{"formula": "La2Cu2O5", "sg": "Pbam, no. 55", "xc": "HSE06 hybrid DFT", "calculated Eg (direct) [eV]": 3.27}
{"formula": "Ba3Ho4O9 (10-11)", "sg": "R32, no. 155", "case": "top layer O, then O and Ba", "xc": "r2SCAN meta-GGA", "E_surf [J/m²]": 1.3}
{"formula": "Sr2RhP", "sg": "R3m", "xc": "r²SCAN+rVV10", "energy cost of exfoliation per unit area (ΔE_exf) [meV Å⁻²]": 51.4, "E_exf [meV atom⁻¹]": 192, "monolayer density of states at the Fermi level [per eV per atom]": 0.45, "Φ_monolayer [eV]": 3.09, "monolayer total magnetic moment [μB per formula unit]": 0.50}
{"formula": "Sc6Ni8Ir8Si7", "sg": "Fm-3m, no. 225", "xc": "r2SCAN meta-GGA", "crystal density [g cm⁻³]": 10.27, "formation energy ΔEcp relative to the most competing phases [meV atom⁻¹]": 15, "electronic DOS g(EF) [per eV per atom]": 0.47}